Calculated properties

Task: estimate the PET-OMat-S (machine-learned potential) result for In2AsP (Pmc21).
Answer: volume of the unit cell 224.2 Å³ and number of formula units Z 2

Task: estimate the PET-OMAD-S (machine-learned potential) result for magnesium metasilicate (MgSiO3) (R32, #155).
Answer: volume of the unit cell (hexagonal axes, 30 atoms) 262.2 Å³

Task: estimate the PET-OMAD-S (machine-learned potential) result for PbGeSi6C6Sn2 (Pm, #6).
Answer: volume of the unit cell (Z = 1) 237.7 Å³

Task: estimate the r²SCAN result for TiTa2Ge6 (C222, #21).
Answer: volume of the unit cell 286.2 Å³, number of formula units Z 2 and volume per atom 15.90 Å³